Simulation summary

We ran r²SCAN on HgZnO2 (#15) and found that its wavenumber of the lowest-lying optical phonon at the Brillouin zone centre (negative if imaginary) is 39.36 cm^-1.
When SrPtZn2 (R-3m) is calculated with PBEsol, the wavenumber of the lowest-lying optical phonon at the Brillouin zone centre (negative if imaginary) is 42.68 cm^-1.
We ran rVV10 on W4S3Se5 (#156) (+1.2% (0001) biaxial strain) and found that its wavenumber of the lowest-lying optical phonon at the Brillouin zone centre (negative if imaginary) is 14.78 cm^-1.
As measured, Mg2SiO4 (forsterite) at ambient pressure has a refractive index of 1.67 (at 589 nm, single value for birefringent crystal). When Mg2SiO4 (#36) (at 10 GPa) is calculated with PBEsol, the wavenumber of the lowest-lying optical phonon at the Brillouin zone centre (negative if imaginary) is 106.9 cm^-1, the average electronic part of the relative permittivity is 3.276 and the n_∞ (orientational average) is 1.810.
When Cu2Ba3Si4 (#12) is calculated with PBEsol, the wavenumber of the lowest-lying optical phonon at the Brillouin zone centre (negative if imaginary) is 61.78 cm^-1.
When AgBaO2 (#123) is calculated with r²SCAN, the wavenumber of the lowest-lying optical phonon at the Brillouin zone centre (negative if imaginary) is 97.39 cm^-1.
When Ti3HfC2As2 (#156) is calculated with PBEsol, the wavenumber of the lowest-lying optical phonon at the Brillouin zone centre (negative if imaginary) is 102.3 cm^-1, the 300 K lattice-scattering resistivity in the basal plane is 41.31 μΩ·cm, the c-axis ρ_e-ph at room temperature is 29.35 μΩ·cm, the λ_ep is 0.616 and the conduction-electron mean free path at room temperature is 3.713 nm.
When IrRu2 (#187) is calculated with HISS, the wavenumber of the lowest-lying optical phonon at the Brillouin zone centre (negative if imaginary) is 86.66 cm^-1.
When Zr3CuAu5Al3 (Imm2) is calculated with PET-OMat-S (machine-learned potential), the wavenumber of the lowest-lying optical phonon at the Brillouin zone centre (negative if imaginary) is 24.03 cm^-1.
When unstrained SnO2 (P42/mnm) is measured, the thermal conductivity is 0.295 W/(cm K) (ceramic, 338.2 K, 98 wt% SnO2, bulk density 6.5 g/cm3). When unstrained SnO2 (rutile, P42/mnm) is measured, the thermal conductivity is 55 W/(m K) (in the basal plane). When unstrained SnO2 (tetragonal, P42/mnm) is measured, the thermal conductivity is 51.4 W/(m K) (single crystal, along c, 298 K, laser flash). When rutile SnO2 (uniaxial [110] strain of -4.5%) is calculated with r²SCAN, the wavenumber of the lowest-lying optical phonon at the Brillouin zone centre (negative if imaginary) is 85.02 cm^-1, the average lattice thermal conductivity at room temperature is 38.64 W/m-K, the lattice thermal conductivity perpendicular to the c axis at room temperature is 34.53 W/m-K, the lattice thermal conductivity κ_L along c at room temperature is 46.85 W/m-K and the isotopically pure lattice thermal conductivity κ_pure at room temperature, averaged over x, y and z is 40.42 W/m-K.
We ran SevenNet-0 (machine-learned potential) on W6GeSi (#200) and found that its wavenumber of the lowest-lying optical phonon at the Brillouin zone centre (negative if imaginary) is 67.34 cm^-1.
We ran MACE-MPA-0+D3(BJ) (machine-learned potential) on LiCs2Sb (#216) and found that its wavenumber of the lowest-lying optical phonon at the Brillouin zone centre (negative if imaginary) is 58.38 cm^-1.